Simulation summary

[r²SCAN] Sr4GaRuO8 (space group Cmmm, No. 65), evaluated at temperature T = 600 K: phonon frequency at 50% of cumulative κ_lat (grain size 100 nm) = 78 cm^-1, phonon frequency at 90% of cumulative κ_lat (grain size 100 nm) = 365 cm^-1
[r²SCAN+rVV10 shifted to the HSE06 gap] NaClO4·2H2O (space group P-1): refractive index (589 nm, nearly ⊥ bc plane) = 1.49, n (λ = 589 nm, E at 46° to b) = 1.50, refractive index (589 nm, 20° from c) = 1.51
[r²SCAN+rVV10] C7H7ClN2 (space group Cc, No. 9): Cl 3p electron count per atom (filled states) = 5.7, Cl 3p-band center vs. VBM (occupied states) = -0.48 eV
[r²SCAN+rVV10] Na3CaEu2BiSb2 (space group Amm2): formation energy relative to the convex hull = 2 meV per atom, crystal binding energy relative to isolated atoms = 2.99 eV/atom, volumetric mass density = 5.33 g cm⁻³, formation energy with SOC = -0.924 eV/atom
[r²SCAN+rVV10 shifted to the HSE06 gap] Tl3Tm2YS6 (space group C2/m): a-axis refractive index at 589 nm = 2.73, refractive index along the b axis at 589 nm = 2.73, refractive index n for 589 nm light polarised normal to (001) = 2.84
[MN15-L] NiCu2Al (space group P4/mmm, No. 123), zinc-for-aluminum substitution (Zn_Al), dopant: Zn, 25%: DOS near EF (about ±0.4 eV) = 0.357 states/eV per atom
[r²SCAN] hexagonal La2O3 (space group P-3m1, No. 164), interstitial oxygen paired with a silicon-for-lanthanum substitution (O_i–Si_La) (remark: the host may rearrange around Si_La–O_i(-3)): pairing energy ((Si_La-O_i)^3- formed from Si_La^- + O_i^2-, positive = bound) = 0.39 eV
[r²SCAN] TaAu4 (space group I4/mmm, No. 139): Ta 5d electron count per atom (filled states) = 4.1, centre of gravity of the occupied Ta 5d states with respect to the Fermi energy = -2.67 eV, Au 5d electron count per atom (filled states) = 9.7, centre of gravity of the occupied Au 5d states with respect to the Fermi energy = -4.66 eV